DFT results

r2SCAN+U run on CdVO3 (Pnma, #62), for T = 300 K finished: lattice thermal conductivity = 3.5 W/(m K), isotopically pure lattice thermal conductivity = 3.5 W/(m K), lattice thermal conductivity in 100 nm grains = 2.5 W/(m K), lattice thermal diffusivity = 1.5 mm²/s, isochoric heat capacity = 2.37 MJ/(m³ K), heat capacity weighted anharmonic linewidth percent of frequency = 2.8